Formula & Symmetry & Functional & Result \\
\hline
cubic distrontium silicide & Fm-3m & HSE & calculated minimum direct band gap 0.77 eV; ρ 3.04 g cm⁻³; energy relative to competing phases 7 meV atom⁻¹ \\
Cd3PI3 & Pm & HSE & calculated minimum direct band gap 2.31 eV \\